Calculated properties

Calculations on Ti3Ge in Pm-3n with r2SCAN yield an energy above hull (E_hull) of 62 meV/atom, a cohesive energy of 4.92 eV/atom, a density of states at the Fermi energy of 1.05 per eV per atom, a γ_band of 9.88 mJ/(mol K²) and a density of 5.60 g/cm3.
Calculations on NiNbO4 in C2/m with r2SCAN+U yield an energy above hull (E_hull) of 105 meV/atom, a density of states at the Fermi energy of 0.22 per eV per atom, a γ_band of 3.06 mJ/(mol K²) and a density of 4.90 g/cm3.
Calculations on VS in Pnma (-1.6% uniaxial strain along [100]) with PBEsol+DMFT yield a γel of 7.098 mJ/(mol K²).
With PBEsol+DMFT, we obtain for WRu2Ni in P4/mmm (uniaxial strain ∥ [001]: -2%) a γel of 6.376 mJ/(mol K²).
With r2SCAN, we obtain for BeSnAsP in I2_12_12_1 a phonon entropy at 50 K of 9.6 J/(mol K), a phonon entropy at 100 K of 30.8 J/(mol K), a phonon entropy at 200 K of 71.2 J/(mol K), a phonon entropy at 298 K of 102.4 J/(mol K), a phonon entropy at 600 K of 166.0 J/(mol K) and a phonon entropy at 1000 K of 215.2 J/(mol K).
With PBEsol+DMFT, we obtain for Co3Ni4 in R3 (+4.5% shear, axes [1-100] and [0001]) a γel of 130.62 mJ/(mol K²).
Calculations on La2Sc2Ga2O in I4/mmm with r2SCAN yield an energy above hull (E_hull) of 0.0 meV/atom, a cohesive energy of 4.93 eV/atom, a density of states at the Fermi energy of 0.33 per eV per atom, a γ_band of 5.46 mJ/(mol K²) and a density of 5.51 g/cm3.
Calculations on SrCu6As2 in P4/mmm with r2SCAN yield an energy above hull (E_hull) of 26 meV/atom, a cohesive energy of 3.75 eV/atom, a density of states at the Fermi energy of 0.28 per eV per atom, a γ_band of 5.94 mJ/(mol K²) and a density of 7.14 g/cm3.
With r2SCAN, we obtain for Zr3O in R-3c a constant-volume heat capacity (Cv, 50 K) of 18.0 J/(mol K), a constant-volume heat capacity (Cv, 100 K) of 49.6 J/(mol K), a constant-volume heat capacity (Cv, 200 K) of 78.4 J/(mol K), a constant-volume heat capacity (Cv, 298 K) of 88.4 J/(mol K), a constant-volume heat capacity (Cv, 600 K) of 96.8 J/(mol K) and a constant-volume heat capacity (Cv, 1000 K) of 98.8 J/(mol K).
With r2SCAN, we obtain for SrAu3Be in P4/nmm an energy above hull (E_hull) of 8 meV/atom, a cohesive energy of 3.70 eV/atom, a density of states at the Fermi energy of 0.31 per eV per atom, a γ_band of 3.65 mJ/(mol K²), a density of 11.4 g/cm3 and a DFT+SOC formation energy of -0.523 eV/atom.
Calculations on H2V2O5 in C2/m with PBEsol+DMFT yield a γel of 47.484 mJ/(mol K²).
With PBEsol, we obtain for Sc2SbAs in R-3m a wavenumber of the lowest-lying optical phonon at the Brillouin zone centre (negative if imaginary) of 140.7 cm⁻¹, an average linear CTE at 300 K of 10.54 10⁻⁶/K, a macroscopic Grüneisen parameter at 300 K of 1.450, a constant-pressure heat capacity at 300 K of 95.80 J/(mol K) and an entropy at 298.15 K of 131.20 J/(mol K).
With r2SCAN, we obtain for Ti4Fe2In5 in P2/m an energy above hull (E_hull) of 26 meV/atom, a cohesive energy of 3.86 eV/atom, a density of states at the Fermi energy of 0.51 per eV per atom, a γ_band of 13.3 mJ/(mol K²) and a density of 7.25 g/cm3.
With r2SCAN, we obtain for HfTaZn4 in F-43m an energy above hull (E_hull) of 30 meV/atom, a cohesive energy of 3.56 eV/atom, a density of states at the Fermi energy of 0.52 per eV per atom, a γ_band of 7.32 mJ/(mol K²), a density of 11.22 g/cm3 and a DFT+SOC formation energy of -0.194 eV/atom.
With harmonic phonons (r2SCAN+U, with PBEsol+U's Born charges), we obtain for Sc3WO6 in R-3 a ratio of upper to lower edge of the lowest phonon band gap (r2SCAN+U, 1 if no gap) of 1, a vibrational zero-point energy at the r2SCAN+U level of 66.9 meV/atom, a vibrational entropy at 298 K (r2SCAN+U) of 176 J/(mol K) and a phonon heat capacity at 298 K in the harmonic approximation (r2SCAN+U) of 191 J/(mol K).
With r2SCAN, we obtain for Mg4Cu2Ga5 in P2/m an energy above hull (E_hull) of 74 meV/atom, a cohesive energy of 2.74 eV/atom, a density of states at the Fermi energy of 0.29 per eV per atom, a γ_band of 7.5 mJ/(mol K²) and a density of 5.10 g/cm3.
Calculations on Mg3Ag4Ga in Immm with r2SCAN yield an energy above hull (E_hull) of 27 meV/atom, a cohesive energy of 2.57 eV/atom, a density of states at the Fermi energy of 0.27 per eV per atom, a γ_band of 5.04 mJ/(mol K²) and a density of 6.70 g/cm3.
When Ca2Nb2O7 (phase not stated) is measured, the heat capacity is 218.1 J/(mol K) (298.15 K). Calculations on layered perovskite Ca2Nb2O7 in P2_1 with r2SCAN, quasi-harmonic to first order, at constant pressure, with the electrons' part, if any yield a CP (r²SCAN, T = 300 K) of 217 J/(mol K).
With PBEsol+DMFT at 600 K with a fixed double counting, we obtain for CuNi3V4Te8 in Pm (double counting: fixed, bands: pbesol, kelvin: 600) a proportion of states on the magnetic ions at the poorer edge of the DMFT band gap, defined as 0 if the gap is absent or set by a broad band of 0.00 % and an electronic heat capacity coefficient by DMFT of 59 mJ/(mol K²).
With r2SCAN+rVV10, we obtain for BaLa5S6 in C2/m an energy above hull (E_hull) of 31 meV/atom, a cohesive energy of 5.92 eV/atom, a density of states at the Fermi energy of 0.48 per eV per atom, a γ_band of 13.6 mJ/(mol K²) and a density of 5.42 g/cm3.
Calculations on NiRhIr6 in P4/mmm with r2SCAN yield an energy above hull (E_hull) of 50 meV/atom, a cohesive energy of 6.57 eV/atom, a density of states at the Fermi energy of 0.86 per eV per atom, a γ_band of 16.24 mJ/(mol K²), a density of 19.78 g/cm3 and a DFT+SOC formation energy of 0.018 eV/atom.
With r2SCAN, we obtain for TaIrSn in F-43m a wavenumber of the lowest-lying optical phonon at the Brillouin zone centre (negative if imaginary) of 159.0 cm⁻¹, an average linear CTE at 300 K of 5.495 10⁻⁶/K, a macroscopic Grüneisen parameter at 300 K of 1.652, a constant-pressure heat capacity at 300 K of 71.85 J/(mol K) and an entropy at 298.15 K of 103.26 J/(mol K).
Calculations on LuCu6Ta7O22 in C2 with r2SCAN+U, harmonic yield a ratio of upper to lower edge of the lowest phonon band gap (r2SCAN+U, 1 if no gap) of 1.01, a vibrational zero-point energy at the r2SCAN+U level of 63.2 meV/atom and a vibrational entropy at 298 K (r2SCAN+U) of 828 J/(mol K).
With r2SCAN, we obtain for HfZrPt in Fmmm an energy above hull (E_hull) of 19 meV/atom, a cohesive energy of 6.73 eV/atom, a density of states at the Fermi energy of 0.83 per eV per atom, a γ_band of 5.88 mJ/(mol K²), a density of 12.84 g/cm3 and a DFT+SOC formation energy of -0.827 eV/atom.
With r2SCAN, we obtain for HfTi2As2 in P4/mbm an energy above hull (E_hull) of 106 meV/atom, a cohesive energy of 5.23 eV/atom, a density of states at the Fermi energy of 0.44 per eV per atom, a γ_band of 5.20 mJ/(mol K²), a density of 8.34 g/cm3 and a DFT+SOC formation energy of -0.936 eV/atom.
Calculations on YMg4Pd2 in P4_2/mnm with r2SCAN yield an energy above hull (E_hull) of 46 meV/atom, a cohesive energy of 3.23 eV/atom, a density of states at the Fermi energy of 0.50 per eV per atom, a γ_band of 8.19 mJ/(mol K²) and a density of 4.64 g/cm3.
With r2SCAN+rVV10, we obtain for Co3Bi2S2 in C2/m an energy above hull (E_hull) of 108 meV/atom, a cohesive energy of 3.92 eV/atom, a density of states at the Fermi energy of 0.31 per eV per atom, a γ_band of 5.11 mJ/(mol K²), a density of 8.84 g/cm3 and a DFT+SOC formation energy of -0.135 eV/atom.
With r2SCAN, we obtain for CeNd2PmN4 in P2/m an energy above hull (E_hull) of 4 meV/atom, a density of states at the Fermi energy of 0.53 per eV per atom, a γ_band of 10.00 mJ/(mol K²), a density of 7.82 g/cm3 and a net magnetization M excluding the 4f moments of neodymium and promethium of 0.47 μB per formula unit.
Calculations on InAl3Te4 in P6_3mc with r2SCAN+rVV10 yield a phonon entropy at 50 K of 57.6 J/(mol K), a phonon entropy at 100 K of 129.6 J/(mol K), a phonon entropy at 200 K of 235.2 J/(mol K), a phonon entropy at 298 K of 306.4 J/(mol K), a phonon entropy at 600 K of 440.8 J/(mol K) and a phonon entropy at 1000 K of 541.6 J/(mol K).
Experimentally, CaMoO3 (Pnma) has a standard entropy of 24.7 cal/(mol K) (298 K). With r2SCAN+U, we obtain for CaMoO3 in Pnma a phonon entropy at 50 K of 3.5 J/(mol K), a phonon entropy at 100 K of 20.0 J/(mol K), a phonon entropy at 200 K of 60.5 J/(mol K), a phonon entropy at 298 K of 96.5 J/(mol K), a phonon entropy at 600 K of 172.5 J/(mol K) and a phonon entropy at 1000 K of 233.5 J/(mol K).
With PBEsol+DMFT, we obtain for the (0 1 0) surface of Ru2PtAl3 in Cmmm (thickness t = 12.6 Å) a γel of 5.646 mJ/(mol K²).
Calculations on Ca2AlNbO6 in P2_1/c with r2SCAN yield an average atomic volume at 300 K of 11.20 Å^3/atom, a theoretical density at a temperature of 300 K of 4.39 g/cm3, a static bulk modulus B0 of 189 GPa, a 0 K bulk modulus of 184 GPa, a 300 K bulk modulus of 181 GPa and a constant-pressure heat capacity at 300 K of 192 J/(mol K).